Calculated properties

formula & space group & functional & result \\
\hline
orthorhombic GdFeSb$_3$ & Pbcm, No. 57 & DFT-r2SCAN & volume of the conventional unit cell 962.4 Å³; number of formula units Z 8 \\
triclinic La$_2$CrTcO$_8$ & P$\bar{1}$, No. 2 & DFT-r2SCAN & volume of the conventional unit cell 157.6 Å³; number of formula units Z 1 \\
GeSe2 & I-42d & DFT-r2SCAN & volume of the conventional unit cell 338.4 Å³; number of atoms in the cell 12 \\
monoclinic Ru$_2$SiAs & P2$_1$/m, No. 11 & DFT-r2SCAN & volume of the conventional unit cell 113.5 Å³; number of formula units Z 2 \\
NbCrN & P4/nmm & DFT-r2SCAN & volume of the conventional unit cell (Z = 2) 66.61 Å³; volume per atom 11.10 Å³ \\
AlB3As4 & Amm2 & DFT (LDA) & volume of the conventional unit cell (32 atoms) 604.4 Å³; volume per atom 18.89 Å³ \\
CuZr & Pm-3m & PET-OMat-S (machine-learned potential) & volume of the conventional unit cell 34.80 Å³; number of formula units Z 1 \\
hexagonal CoSn & P6/mmm, No. 191 & DFT-r2SCAN & volume of the conventional unit cell (Z = 3) 99.66 Å³; volume per atom 16.61 Å³ \\